First-principles data

Task: estimate the PET-OMat-S (machine-learned potential) result for HfGaAs (P4/nmm, No. 129).
Answer: volume of the unit cell (6 atoms) 114.6 Å³

Q: What does MACE-MPA-0 (machine-learned potential) give for MoIr₂Co (Ama2, No. 40)?
A: The volume of the conventional unit cell is 219.4 Å³, the number of atoms in the cell is 16 and the volume per atom is 13.71 Å³.

Task: estimate the HSE12s result for Ag₃SbTe₄ (I4̄2m, No. 121).
Answer: cell volume V (Z = 2) 538.0 Å³

Task: estimate the r²SCAN result for LaMg3 (Fm-3m).
Answer: unit cell volume (16 atoms) 422.1 Å³